Simulation summary

Task: estimate the PET-OMat-S (machine-learned potential) result for tetragonal Al2IrCo (#139).
Answer: unit-cell volume (Z = 4) 204.6 Å³ and volume per atom 12.79 Å³

Task: estimate the MACE-MPA-0 (machine-learned potential) result for orthorhombic Zr2HfGeO8 (#47).
Answer: unit cell volume (12 atoms) 148.1 Å³

Q: What does vdW-DF give for tetragonal Ag2CuMg3 (#123)?
A: The cell volume (Z = 1) is 109.6 Å³ and the volume per atom is 18.26 Å³.

Task: estimate the vdW-DF-cx result for Rb2PbO3 (Cmc21).
Answer: cell volume (Z = 4) 493.5 Å³

Q: What does r²SCAN+rVV10 give for rhombohedral Dy4S3 (#166)?
A: The unit cell volume (hexagonal axes, 21 atoms) is 477.8 Å³.

Q: What does PET-OMat-S (machine-learned potential) give for tetragonal Rh5Hf4Sc (#123)?
A: The cell volume is 173.9 Å³ and the number of atoms in the cell is 10.

Q: What does LDA give for δ-WN (P-6m2)?
A: The conventional cell volume is 19.89 Å³, the number of formula units Z is 1 and the volume per atom is 9.944 Å³.

Task: estimate the optB86b-vdW result for triclinic P2OSI6 (#1).
Answer: unit cell volume (10 atoms) 378.2 Å³ and volume per atom 37.82 Å³